First-principles data

Within r²SCAN, Sc6PdCu5 (Cmmm) is found to have a shear modulus of 42.8 GPa, a Young's modulus of 112 GPa, a Poisson ratio of 0.31, a density of 5.61 g/cm³, a hydrostatic bulk modulus of 99.8 GPa and a universal anisotropy index of 0.07.
Within HSE, CeAgTeSe (R-3m) is found to have a calculated band gap of 2.2 eV.
Within r²SCAN, Pt5AgP2 (Immm) is found to have a states at the Fermi level per eV per atom of its element (Pt 5d) of 0.41, a states at the Fermi level per eV per atom of its element (Ag 4d) of 0.037 and a states at the Fermi level per eV per atom of its element (P 3p) of 0.43.
Within r²SCAN, LaSc2Zn (P4/mmm) is found to have a plasma frequency of 3.76 eV, a rms Fermi velocity of 4.43 ×10⁵ m/s, a resistivity times mean free path of 16.3 ×10⁻¹⁶ Ω m², a lowest plasma frequency of 0.74 eV, a highest plasma frequency of 4.58 eV and a resistivity times mean free path along best axis of 11.1 ×10⁻¹⁶ Ω m².
BaCu2F8 (I422) was studied in r²SCAN, where its electron mass (in the ab plane) equals 22 m_e and its electron mass (along c) equals 7.5 m_e.
Within r²SCAN, the (10-2) surface of chondrodite Mg5Si2O8F2 (terminated by Mg over F and O, from the bulk band edges) is found to have a surface ionization energy of 5.9 eV.
Within MACE-MPA-0 (machine-learned potential), YbFeIn5 (P4/mmm) (remark: not the ground state) is found to have a formation energy of -0.1 eV/atom.
Na2BeSiSe4 (I-4) was studied in r²SCAN shifted to the HSE06 gap, where its onset of direct absorption at 1 per μm equals 3.86 eV, its calculated onset above band gap equals 0.17 eV, its onset of direct absorption at 10 per μm equals 4.29 eV, its direct absorption at 589 nm equals 0.00 per μm and its efficiency of an ideal solar cell 0.5 μm thick by direct absorption equals 0.3 %.